At the vdW-DF2 level, Pt₂CoRu₅Al₈ (No. 139) (biaxially strained by +1% in the (100) plane) shows a mean density of states in a window of roughly ±0.4 eV centred on E_F of 0.484 states/eV per atom. According to PBEsol, BaCa₂CuSi₂O₈ (No. 164) has a mean density of states in a window of roughly ±0.4 eV centred on E_F of 0.179 states/eV per atom, a near-E_F spin polarization of -96.11 % and a highest spin magnetic moment among all atomic sites of 0.689 Bohr magnetons. At the PBEsol level, Hf₂NiCu₃AlGa (No. 156) (periodic 2/2 multilayer) shows a mean density of states in a window of roughly ±0.4 eV centred on E_F of 0.432 states/eV per atom. According to r2SCAN, a neutral Mg vacancy in BaCaMgZn (F-43m) (32-atom cell) has a mean density of states in a window of roughly ±0.4 eV centred on E_F of 0.845 states/eV per atom. According to r2SCAN+rVV10, zinc at the aluminum position (10-fold site) in tau4-FeAl₃Si₂ (No. 60) (1-in-12 replacement) has a mean density of states in a window of roughly ±0.4 eV centred on E_F of 0.255 states/eV per atom. According to TM, Zr4Al5B3 (P-6m2) has a mean density of states in a window of roughly ±0.4 eV centred on E_F of 0.173 states/eV per atom. According to SCAN+rVV10, Ta₂CrSi₂C₅ (No. 156) has a mean density of states in a window of roughly ±0.4 eV centred on E_F of 0.228 states/eV per atom, a near-E_F spin polarization of 18.79 % and a highest spin magnetic moment among all atomic sites of 2.180 Bohr magnetons. According to HSE06, Hg₄Cu₄As₃P (No. 107) has a mean density of states in a window of roughly ±0.4 eV centred on E_F of 0.263 states/eV per atom.